{"formula": "PbTa2N2Cl6", "sg": "C2/m", "xc": "r2SCAN+rVV10", "density [g/cm³]": 5.59, "energy above competing phases [meV/atom]": 21, "cohesive energy [eV/atom]": 4.87}
{"formula": "InGaO3", "sg": "R-3", "xc": "r²SCAN", "compliances at 0 K (S11 + S12) [1/TPa]": 2.51, "compliances at 0 K (S13) [1/TPa]": -1.05, "compliances at 0 K (S33) [1/TPa]": 4.31}
{"formula": "Co2FeAl (110) (Fm-3m) grown on ScGe2 (010) (Cmcm)", "xc": "r2SCAN+rVV10", "work of separation [J/m²]": 3.51, "shortest distance across [Å]": 2.38, "contact potential [eV]": -0.26}
{"formula": "PRhF6", "sg": "R-3", "xc": "GGA-PBEsol", "lowest optical phonon at the zone centre (negative if imaginary) [cm⁻¹]": 89.03}
{"formula": "CdAs2 (cadmium diarsenide)", "sg": "I4122", "case": "mobile electrons", "xc": "r2SCAN+SOC", "remark": "The undoped crystal's own electrons and holes change the coefficient by 10 μV/K or more up to 10¹⁸ per cm³ at 900 K, and the second set's often at heavier doping and lower temperature too. Those values hang on the gap, and on giving electrons and holes the same relaxation time. r2SCAN usually makes a gap too narrow. HSE06 gives these bands a gap of 0.93 eV", "highest power factor over relaxation time (with a coefficient of at least 100 microvolt per K, 300 K) [×10¹⁰ W/(m K² s)]": 4.8}
{"formula": "Na3LaSc2Se6", "sg": "C2/m", "xc": "r2SCAN+rVV10", "calculated least direct gap [eV]": 2.32}
{"formula": "Cs4Pm3HoS8", "sg": "R-3m", "xc": "r2SCAN+rVV10", "energy of formation [eV/atom]": -2.15}
{"formula": "NaH3F4", "sg": "R-3c", "xc": "r²SCAN", "nearest neighbours (H–F) [Å]": 1.00, "nearest neighbours (Na–F) [Å]": 2.32}
{"formula": "Na2Mn2PaTe6", "sg": "C2/m", "xc": "HSE", "calculated gap of one spin [eV]": 2.03}
{"formula": "RbBe4As3", "sg": "P4/mmm", "case": "on the lattice of CsBe4As3", "xc": "HSE", "calculated smallest direct gap [eV]": 1.509}
{"formula": "Sr2NiCuSb2", "sg": "P-6m2", "case": "+2.4% biaxial strain in the (0001) plane", "xc": "HSE", "lowest optical phonon at the zone centre (negative if imaginary) [cm⁻¹]": 60.09}
{"formula": "BaMg9Al3", "sg": "C2/m", "xc": "r²SCAN", "nearest neighbours (Al–Al) [Å]": 2.89, "nearest neighbours (Mg–Al) [Å]": 2.89, "nearest neighbours (Mg–Mg) [Å]": 2.97, "nearest neighbours (Ba–Mg) [Å]": 3.61}